Computed values

Li2W2O7 [P-1], interstitial H, in the growth that favours it most
functional: r2SCAN with HSE06 band edges
formation energy (E_F = E_g/2): 0.05 eV

ZrF4 [P2_1/c, #14], vacancy on the fluorine sublattice (VF), site 4e at 0.14 0.66 0.52, in the growth that favours it most
functional: r2SCAN with HSE06 band edges
formation energy (E_F = E_g/2): -2.39 eV

SrSi6N8 [Imm2, #44], vacancy on the silicon sublattice (VSi), site 4d at 0 0.37 0.49, in the growth that favours it most
functional: r2SCAN with HSE06 band edges
formation energy (E_F = E_g/2): 6.65 eV

Al4SrO7 [C2/c, #15], vacancy on the strontium sublattice (VSr), in the growth that favours it most
functional: r2SCAN with HSE06 band edges
remark: further charges may be stable
formation energy (E_F = E_g/2): 2.34 eV

GeS [P21/m], S vacancy, in the growth that favours it most
functional: r2SCAN+rVV10 with HSE06 band edges
remark: further charges may be stable; The perfect crystal gains by a distortion that a defect or a carrier set off in another calculation, so it is probably unstable at 0 K, and these numbers are for the undistorted form
formation energy (E_F = E_g/2): 1.32 eV

tetragonal CdCu2GeSe4, substitutional lithium on the cadmium site (LiCd), in the growth that favours it most
functional: r2SCAN with HSE06 band edges
formation energy (E_F = E_g/2): 0.25 eV

beta-Mo2SmRbO8, substitutional barium on the rubidium site (BaRb), in the growth that favours it most
functional: r2SCAN with HSE06 band edges
remark: further charges may be stable
formation energy (E_F = E_g/2): -0.96 eV

InSiO3 [P-31m, #162], substitutional chlorine on the oxygen site (ClO), in the growth that favours it most
functional: r2SCAN with HSE06 band edges
formation energy (E_F = E_g/2): 1.45 eV

Sn3TeSe8 [R-3m, #166], substitutional terbium on the tellurium site (TbTe), in the growth that favours it most
functional: r2SCAN+rVV10 with HSE06 band edges
remark: further charges may be stable
formation energy (E_F = E_g/2): 1.21 eV

Ti3Sn7O20 [Cmmm], Ti vacancy, site 2a at 0 0 0, in the growth that favours it most
functional: r2SCAN with HSE06 band edges
formation energy (E_F = E_g/2): 7.91 eV

In2TeSe4 [I4/m], interstitial Se, in the growth that favours it most
functional: r2SCAN+rVV10 with HSE06 band edges
formation energy (E_F = E_g/2): 1.18 eV

La2SiO4Se [Pbcm, #57], vacancy on the silicon sublattice (VSi), in the growth that favours it most
functional: r2SCAN with HSE06 band edges
remark: further charges may be stable
formation energy (E_F = E_g/2): -2.54 eV